compound & space group & system & functional & Np Mössbauer isomer shift with respect to NpAl2 [mm/s] \\
\hline
Np3Rb4SbTe8 & R-3m & 237Np Mössbauer spectrum & r²SCAN+rVV10 & 24 \\